Calculations on cubic Co2ZnS4 (Fd-3m, no. 227) with r2SCAN yield a vibrational free energy F_vib at T = 50 K of 51 meV per atom, a vibrational free energy F_vib at T = 100 K of 50 meV per atom, a vibrational free energy F_vib at T = 200 K of 40 meV per atom, a vibrational free energy F_vib at T = 298 K of 22 meV per atom, a vibrational free energy F_vib at T = 600 K of -74 meV per atom and a vibrational free energy F_vib at T = 1000 K of -259 meV per atom.

Calculations on Mg3SeS2 (Cc) with r2SCAN yield a vibrational free energy F_vib at T = 50 K of 42 meV per atom, a vibrational free energy F_vib at T = 100 K of 40 meV per atom, a vibrational free energy F_vib at T = 200 K of 25 meV per atom, a vibrational free energy F_vib at T = 298 K of 2 meV per atom, a vibrational free energy F_vib at T = 600 K of -112 meV per atom and a vibrational free energy F_vib at T = 1000 K of -321 meV per atom.

With r2SCAN+U, we obtain for monoclinic MoTaCa2O6 (P21/c, no. 14) a vibrational free energy F_vib at T = 50 K of 63 meV per atom, a vibrational free energy F_vib at T = 100 K of 62 meV per atom, a vibrational free energy F_vib at T = 200 K of 53 meV per atom, a vibrational free energy F_vib at T = 298 K of 36 meV per atom, a vibrational free energy F_vib at T = 600 K of -52 meV per atom and a vibrational free energy F_vib at T = 1000 K of -224 meV per atom.

Calculations on RbVO2(IO3)2 (P-1) with r2SCAN yield a vibrational free energy F_vib at T = 50 K of 64 meV per atom, a vibrational free energy F_vib at T = 100 K of 61 meV per atom, a vibrational free energy F_vib at T = 200 K of 47 meV per atom, a vibrational free energy F_vib at T = 298 K of 25 meV per atom, a vibrational free energy F_vib at T = 600 K of -78 meV per atom and a vibrational free energy F_vib at T = 1000 K of -270 meV per atom.

Calculations on monoclinic Ca4Te2SeS (P2/m, no. 10) with r2SCAN+rVV10 yield a vibrational free energy F_vib at T = 50 K of 27 meV per atom, a vibrational free energy F_vib at T = 100 K of 23 meV per atom, a vibrational free energy F_vib at T = 200 K of 3 meV per atom, a vibrational free energy F_vib at T = 298 K of -29 meV per atom, a vibrational free energy F_vib at T = 600 K of -170 meV per atom and a vibrational free energy F_vib at T = 1000 K of -417 meV per atom.

With r2SCAN+rVV10, we obtain for triclinic Be2(BO3)(OH)·H2O (P1, no. 1) a vibrational free energy F_vib at T = 50 K of 168 meV per atom, a vibrational free energy F_vib at T = 100 K of 168 meV per atom, a vibrational free energy F_vib at T = 200 K of 164 meV per atom, a vibrational free energy F_vib at T = 298 K of 157 meV per atom, a vibrational free energy F_vib at T = 600 K of 112 meV per atom and a vibrational free energy F_vib at T = 1000 K of 11 meV per atom.

Calculations on D022 Al3V with r2SCAN yield a vibrational free energy F_vib at T = 50 K of 53 meV per atom, a vibrational free energy F_vib at T = 100 K of 52 meV per atom, a vibrational free energy F_vib at T = 200 K of 44 meV per atom, a vibrational free energy F_vib at T = 298 K of 28 meV per atom, a vibrational free energy F_vib at T = 600 K of -62 meV per atom and a vibrational free energy F_vib at T = 1000 K of -239 meV per atom.

With r2SCAN+rVV10, we obtain for orthorhombic Cd2MgSe3 (Imm2, no. 44) a vibrational free energy F_vib at T = 50 K of 26 meV per atom, a vibrational free energy F_vib at T = 100 K of 20 meV per atom, a vibrational free energy F_vib at T = 200 K of -5 meV per atom, a vibrational free energy F_vib at T = 298 K of -41 meV per atom, a vibrational free energy F_vib at T = 600 K of -195 meV per atom and a vibrational free energy F_vib at T = 1000 K of -458 meV per atom.